Calculated properties

r²SCAN predicts that SnV₄O₁₂ [C2, #5] (at 300 K) has a frequency ω at which the normalized cumulative κ_L of 100 nm grains reaches 90% of 729 cm-1.
r2SCAN+rVV10 predicts that Ba3SrTe4 [Cmmm] (at 300 K) has a frequency ω at which the normalized cumulative κ_L of 100 nm grains reaches 50% of 53 cm-1 and a frequency ω at which the normalized cumulative κ_L of 100 nm grains reaches 90% of 85 cm-1.
r²SCAN gives SnGeSi₂ [I4̄2d, #122] (at 300 K) a frequency ω at which the normalized cumulative κ_L of 100 nm grains reaches 50% of 84 cm-1 and a frequency ω at which the normalized cumulative κ_L of 100 nm grains reaches 90% of 140 cm-1.
r2SCAN+U gives NiV(BO₃)₂ [P1̄, #2] (at 300 K) a frequency ω at which the normalized cumulative κ_L of 100 nm grains reaches 50% of 143 cm-1 and a frequency ω at which the normalized cumulative κ_L of 100 nm grains reaches 90% of 302 cm-1.
r²SCAN predicts that AuRhO₂ [P6₃/mmc, #194] (at 600 K) has a frequency ω at which the normalized cumulative κ_L of 100 nm grains reaches 50% of 156 cm-1 and a frequency ω at which the normalized cumulative κ_L of 100 nm grains reaches 90% of 264 cm-1.
r²SCAN predicts that SrGd₂O₄ [Fd3̄m, #227] (at 600 K) has a frequency ω at which the normalized cumulative κ_L of 100 nm grains reaches 50% of 57 cm-1 and a frequency ω at which the normalized cumulative κ_L of 100 nm grains reaches 90% of 147 cm-1.
r²SCAN gives Gd₂HfO₅ [Pnma, #62] (at 300 K) a frequency ω at which the normalized cumulative κ_L of 100 nm grains reaches 50% of 68 cm-1 and a frequency ω at which the normalized cumulative κ_L of 100 nm grains reaches 90% of 168 cm-1.
r²SCAN gives Sr2CuWO6 [I4/m] (at 300 K) a frequency ω at which the normalized cumulative κ_L of 100 nm grains reaches 50% of 77 cm-1 and a frequency ω at which the normalized cumulative κ_L of 100 nm grains reaches 90% of 348 cm-1.
r²SCAN gives Mn11Pd21 [P4/mmm] (at 600 K) a frequency ω at which the normalized cumulative κ_L of 100 nm grains reaches 50% of 65 cm-1 and a frequency ω at which the normalized cumulative κ_L of 100 nm grains reaches 90% of 142 cm-1.
r²SCAN gives Na₂CoS₂ [Ibam, #72] (at 300 K) a frequency ω at which the normalized cumulative κ_L of 100 nm grains reaches 50% of 56 cm-1 and a frequency ω at which the normalized cumulative κ_L of 100 nm grains reaches 90% of 153 cm-1.
r²SCAN gives Li2Nb2SeS3 [P3m1] (at 600 K) a frequency ω at which the normalized cumulative κ_L of 100 nm grains reaches 50% of 125 cm-1 and a frequency ω at which the normalized cumulative κ_L of 100 nm grains reaches 90% of 165 cm-1.
r2SCAN+U gives ZnIn₂VO₆ [P1, #1] (at 600 K) a frequency ω at which the normalized cumulative κ_L of 100 nm grains reaches 50% of 65 cm-1 and a frequency ω at which the normalized cumulative κ_L of 100 nm grains reaches 90% of 198 cm-1.